Calculated properties

rhombohedral Sb$_{2}$SiTe$_{4}$ (R$\bar{3}$m) / r2SCAN + SOC (remark: The undoped crystal's own electrons and holes change the coefficient by 10 μV/K or more up to 10¹⁸ per cm³ at 300 K, up to 10¹⁹ at 600 K and up to 10²⁰ at 900 K, and the second set's often at heavier doping and lower temperature too. Those values hang on the gap, and on giving electrons and holes the same relaxation time. r2SCAN usually makes a gap too narrow. HSE06 gives these bands a gap of 0.13 eV) / undoped thermopower at 300 K with ∇T along a 35 μV/K / undoped thermopower at 600 K with ∇T along a 44 μV/K / intrinsic Seebeck coefficient along the c axis at 300 K 220 μV/K
AlGe (Cmc21) / r2SCAN / modulus of elasticity in shear 36.0 GPa / Young's modulus (Y) 91.7 GPa / lateral contraction ratio ν 0.27 / ρ 3.83 g/cm3 / bulk modulus (K) 66.0 GPa / universal anisotropic index 1.9
Lu2Mo2C3 (C2/m) / r2SCAN / imaginary part of the dielectric constant due to interband transitions at 3 eV 14 / imaginary part of the dielectric constant due to interband transitions at 5 eV 8.4
monoclinic AgZnGaS$_{3}$ (Cm), -1% (001) biaxial strain / r2SCANh / calculated minimum direct energy gap 1.951 eV
monoclinic InAl$_{5}$ (C2/m) / r2SCAN / ρλ along the worst axis 6.80 ×10⁻¹⁶ Ω m²
rhombohedral Ag$_{5}$Al$_{2}$ (R$\bar{3}$m) / PBEsol / elastic stiffness coefficient c$_{33}$ 194.7 GPa / elastic stiffness coefficient c$_{44}$ 30.17 GPa / Poisson's ratio from the Hill-averaged bulk and shear moduli 0.357 / polycrystalline longitudinal elastic wave velocity v$_{l}$ 4.305 km s⁻¹ / polycrystalline shear wave velocity 2.029 km s⁻¹ / θ$_{D}$ from the mean sound velocity 267.9 K
cubic GeSi$_{7}$ (P$\bar{4}$3m), boron-on-germanium substitution (BGe) / HSE06 / ε(0/−) − E$_{v}$ 0.05 eV / E$_{c}$ − ε(0/−) 0.92 eV
orthorhombic TeO$_{2}$ (Ima2) / LDA (remark: doubtful: it includes the strain energy of another functional's geometry) / formation enthalpy -1.29 eV per atom; vs measured: TeO2 (P41212): formation enthalpy = -77.75 kcal/mol (298 K)
TiAl(101) (P4/mmm)/AlTaO$_{4}$(010) (Pbcn) junction / r2SCAN+rVV10 (remark: this method failed a lab check: work of separation) / work of separation W$_{sep}$ 1.72 J m-2
PtSi–Si(001) interface, with Bi segregation / r2SCAN with HSE06 band edges (remark: this method failed its lab check) / electron barrier height 0.65 eV / hole barrier height 0.47 eV
hexagonal Hf$_{2}$Ti$_{3}$Ir (P6$_{3}$/mmc) / r2SCAN / cohesion energy calculated with SO coupling 5.85 eV per atom
α-Ce$_{2}$S$_{3}$ (Pnma), temp. 300 K / r2SCAN / frequency at which the normalised accumulated lattice thermal conductivity reaches 50% 51 cm^-1 / frequency at which the normalised accumulated lattice thermal conductivity reaches 90% 124 cm^-1